Computed values

Within r2SCAN, SrAu2Al (#166) is found to have a cell volume V (hexagonal axes, 12 atoms) of 285.1 Å³ and a volume per atom of 23.76 Å³.

Within r2SCAN+rVV10, CdBr2·H2O (Pnma) is found to have a cell volume V (24 atoms) of 447.6 Å³ and a volume per atom of 18.65 Å³.

A15 V3Ge was studied in r2SCAN, where its cell volume V equals 106.2 Å³, its number of formula units Z equals 2 and its volume per atom equals 13.28 Å³.

CaNi2Si (P63/mmc) was studied in r2SCAN, where its cell volume V equals 133.8 Å³, its number of formula units Z equals 2 and its volume per atom equals 16.72 Å³.

ZnTe (P6422) was studied in PBEsol+D3(BJ), where its cell volume V equals 143.7 Å³ and its number of formula units Z equals 3.

Cr3C2N (#189) was studied in AM05 (remark: doubtful), where its cell volume V (6 atoms) equals 47.60 Å³.

MgBi4O8 (#2) was studied in r2SCAN+D3(BJ), where its cell volume V (13 atoms) equals 194.2 Å³.

Within HSE06, ordered KSbS0.5Se1.5 (#1) is found to have a cell volume V of 267.3 Å³ and a number of atoms in the cell of 8.

Within PET-MAD-S 1.6 (machine-learned potential), Au2SnS3 (#44) is found to have a cell volume V (Z = 2) of 284.3 Å³.

Hg2MnI6 (P42/nmc) was studied in r2SCAN+U+rVV10, where its cell volume V (Z = 2) equals 716.9 Å³.

Hf2ZrO6 (#71) was studied in MACE-MPA-0 (machine-learned potential), where its cell volume V equals 199.2 Å³ and its number of formula units Z equals 2.

triiron aluminide (Fe3Al) (#139) was studied in r2SCAN, where its cell volume V equals 194.7 Å³ and its number of atoms in the cell equals 16.